r²SCAN+U gives Sr4Fe3IrO12 (P4/m) a hole effective density of states (Nv) at 300 K of 3e+19 per cm³, a valence-band separation Ev1 − Ev2 within the VBM spin channel of 0.08 eV and a depth of the opposite-spin valence-band top below the VBM of 0.22 eV. r²SCAN+rVV10 predicts that CrC₃N₃H₆S₆ (R3̄, no. 148) has a hole effective density of states (Nv) at 300 K of 1.7e+20 per cm³, a valence-band separation Ev1 − Ev2 within the VBM spin channel of 0.00 eV and a depth of the opposite-spin valence-band top below the VBM of 0.53 eV. r²SCAN+U predicts that VKCs₂OF₅ (I4mm, no. 107) has a hole effective density of states (Nv) at 300 K of 2e+21 per cm³, a valence-band separation Ev1 − Ev2 within the VBM spin channel of 2.23 eV and a depth of the opposite-spin valence-band top below the VBM of 2.41 eV. r²SCAN+U predicts that Fe4O3F5 (Cmcm) has a hole effective density of states (Nv) at 300 K of 7.4e+20 per cm³, a valence-band separation Ev1 − Ev2 within the VBM spin channel of 0.00 eV and a depth of the opposite-spin valence-band top below the VBM of 1.04 eV. r²SCAN+U gives V₅CoO₁₂ (P1, no. 1) a hole effective density of states (Nv) at 300 K of 5.9e+19 per cm³, a valence-band separation Ev1 − Ev2 within the VBM spin channel of 0.20 eV and a depth of the opposite-spin valence-band top below the VBM of 1.99 eV. DFT (r2SCAN) gives K3Yb(BO3)2 (Pnnm) a hole effective density of states (Nv) at 300 K of 3.6e+20 per cm³, a valence-band separation Ev1 − Ev2 within the VBM spin channel of 0.00 eV and a depth of the opposite-spin valence-band top below the VBM of 0.02 eV. r²SCAN+rVV10 predicts that PuIn₂TlI₆ (R3, no. 146) has a hole effective density of states (Nv) at 300 K of 2.9e+19 per cm³, a valence-band separation Ev1 − Ev2 within the VBM spin channel of 0.09 eV and a depth of the opposite-spin valence-band top below the VBM of 0.14 eV. r²SCAN+U predicts that MoSn₂KF₈ (P1̄, no. 2) has a hole effective density of states (Nv) at 300 K of 6.1e+19 per cm³, a valence-band separation Ev1 − Ev2 within the VBM spin channel of 0.29 eV and a depth of the opposite-spin valence-band top below the VBM of 0.18 eV. r²SCAN+rVV10 gives UKCsS₃ (C2/c, no. 15) a hole effective density of states (Nv) at 300 K of 4.9e+20 per cm³, a valence-band separation Ev1 − Ev2 within the VBM spin channel of 0.00 eV and a depth of the opposite-spin valence-band top below the VBM of 1.16 eV. r²SCAN+rVV10 gives PuCu₂Ra₂S₅ (C2/m, no. 12) a hole effective density of states (Nv) at 300 K of 4e+19 per cm³, a valence-band separation Ev1 − Ev2 within the VBM spin channel of 0.00 eV and a depth of the opposite-spin valence-band top below the VBM of 0.09 eV. r²SCAN+rVV10 predicts that NpY₂K₃Te₆ (C2/m, no. 12) has a hole effective density of states (Nv) at 300 K of 1.1e+19 per cm³, a valence-band separation Ev1 − Ev2 within the VBM spin channel of 0.20 eV and a depth of the opposite-spin valence-band top below the VBM of 0.64 eV.